{"compound": "orthorhombic AgMgCsS2", "space_group": "Cmme", "system": "(010) in-plane biaxial strain of +1.5%", "method": "PET-OMAD-S+D3(BJ) (machine-learned potential)", "remark": "without LO-TO splitting", "highest zone-center phonon frequency [cm-1]": 393}
{"compound": "orthorhombic LaAsS3", "space_group": "Pna2_1", "method": "r2SCANh", "remark": "without LO-TO splitting", "highest zone-center phonon frequency [cm-1]": 375}